| Crystal | Theory | Result |
|---|---|---|
| film of MgAl2O4(100) on LiF(100) | r²SCAN+rVV10 | shortest distance across the interface 1.87 Å |
| film of Pt3Te4(0001) on PtS(101) | r²SCAN+rVV10 | shortest distance across the interface 2.60 Å; interfacial dipole -0.51 eV |
| Fm-3m ThP(100) on Cmc21 Rb2S3(100) | r²SCAN+rVV10 | shortest distance across the interface 2.52 Å; interfacial dipole -0.87 eV |
| film of TiN(100) on CaCN2(01-12) | r²SCAN+rVV10 | shortest distance across the interface 2.33 Å; interfacial dipole 0.483 eV |
| film of AuSn(10-11) on hexagonal BN(0001), fit 2 | r²SCAN+rVV10 | shortest distance across the interface 2.94 Å; interfacial dipole 0.746 eV |
| R-3m Sb(01-15) on F-43m AlAs(110) | r²SCAN+rVV10 | shortest distance across the interface 2.77 Å; interfacial dipole -0.619 eV |
| I4/mmm WSi2(001) on P-4m2 InGaAs2(100) [zincblende (110)] | r²SCAN+rVV10 | shortest distance across the interface 2.36 Å; interfacial dipole 0.03 eV |
| film of MgAl2C2(0001) on Ge(100), fit 2 | r²SCAN+rVV10 | shortest distance across the interface 1.92 Å; interfacial dipole -1.06 eV |